DFT results

formula	space group	method	remark	result
Ag₃PS₄	Pmn2₁, orthorhombic	r2SCAN	-	unit-cell volume 343.5 Å³; number of formula units Z 2; volume per atom 21.47 Å³
TaNbCTe2	C2/m	LDA	-	unit-cell volume (20 atoms) 385.0 Å³
CuPb₂LiO₄	I4mm, tetragonal	r2SCAN	-	unit-cell volume (Z = 2) 254.9 Å³; volume per atom 15.93 Å³
VTaCSe₂	P3m1, trigonal	LDA	-	unit-cell volume 76.18 Å³; number of atoms in the cell 5; volume per atom 15.24 Å³
FeLi₆H₈	Fm3̄m, cubic	r2SCAN	-	unit-cell volume 474.0 Å³; number of formula units Z 4; volume per atom 7.900 Å³
TiSn₂Te₆	R3̄, rhombohedral	rVV10	doubtful: it relaxed to a cell whose proportions differ from the given one's by over 8%	unit-cell volume (hexagonal axes) 856.8 Å³; number of formula units Z 3
TiV2Sb	P42/mmc	r2SCAN	-	unit-cell volume 125.1 Å³; number of atoms in the cell 8
ZrAuAgZn	Imm2	r2SCAN	-	unit-cell volume (8 atoms) 141.1 Å³; volume per atom 17.64 Å³
Sn₂S₃Te	R3̄m, rhombohedral	PBE	-	unit-cell volume (hexagonal axes) 971.2 Å³; number of formula units Z 6
BaReO3Cl3	Cm	r2SCAN+rVV10	-	unit-cell volume (Z = 2) 346.7 Å³; volume per atom 21.67 Å³
TlAlSe2	I4/mcm	PET-MAD-S 1.6 (machine-learned potential)	-	unit-cell volume (Z = 4) 424.2 Å³
VC	P-6m2	OFR2	-	unit-cell volume (Z = 1) 18.46 Å³
HfNbN2	P4/mmm	MACE-MPA-0 (machine-learned potential)	-	unit-cell volume (4 atoms) 45.40 Å³
Au₅Y	F4̄3m, cubic	optPBE-vdW	-	unit-cell volume (24 atoms) 484.0 Å³
B3 CaO	-	AFQMC	-	unit-cell volume (8 atoms) 143.5 Å³
β′-ZnAg	Pm3̄m, cubic	r2SCAN	-	unit-cell volume 31.05 Å³; number of atoms in the cell 2